Computed values

1. KVW2O9 [Cmm2]: DFT (r2SCAN) net moment 0.00 μB/atom